Simulation summary

ZrO2 (C2/m), (010) slab, slab thickness = 7.4 Å; r2SCAN; E_vac − E_CBM: 2.40 eV [expt.: ZrO2 (phase not stated): surface electron affinity 2.5 eV]
InCdPSe (R3m), (11-20) slab, top layer InCdPSe, then InCdPSe, from the bulk band edges; r2SCAN+rVV10; E_vac − E_CBM: 4.69 eV
MoTe2O7 (P21/c), (010) slab, top layer O, then O, Te, O and MoO, from the bulk band edges; r2SCAN; E_vac − E_CBM: 4.82 eV
Cu2MgSnTe4 (I-4), (103) surface, ending in Cu over Te and Mg, from the bulk band edges; HSE06; E_vac − E_CBM: 4.79 eV
Ba4GeSiS8 (Pmc21), (010) slab, top layer Ba, then 2 S, from the bulk band edges; r2SCAN+rVV10; E_vac − E_CBM: 1.89 eV
PtSSe (C2/m), 2D form, layer count 3; HSE06+D3; E_vac − E_CBM: 4.52 eV
MnKF3, (100) thin film, ~9 Å thick, outermost F replaced by Cl; HSE06; E_vac − E_CBM: 2.85 eV
CdPb2Se2Te (Immm), (010) slab, slab thickness = 9.1 Å; r2SCAN; E_vac − E_CBM: 3.83 eV
Cu2ZnSiSe2S2 (Fmm2), (111) surface, ending in half a plane of Zn over S, from the bulk band edges; r2SCAN; E_vac − E_CBM: 4.16 eV
Ba6TeSe2S3 (C2/m), (71-2) slab, top layer Ba4TeSeS2 (out of Ba6TeSe2S3), then Ba6TeSe2S3, from the bulk band edges; r2SCAN+rVV10; E_vac − E_CBM: 2.40 eV
matlockite-type BaClF (P4/nmm), (100) surface, ending in half a plane of BaClF over BaClF, from the bulk band edges; HSE06; E_vac − E_CBM: 0.41 eV
Ga2BN2P (Imm2), (100) slab, slab thickness = 8.0 Å; PBEsol; E_vac − E_CBM: 4.04 eV